Calculated properties

Co2Ni6Pt [C2/m] by DFT-r2SCAN => local magnetic moment on Co 2.01 Bohr magnetons, local magnetic moment on Pt 0.36 Bohr magnetons
Eu3U2O10 [C2/m] by DFT-r2SCAN => local magnetic moment on U 0.23 Bohr magnetons